Within r²SCAN, SrPd$_2$AsP [I4mm, no. 107] is found to have a DOS at E$_F$ of 0.37 per eV per atom.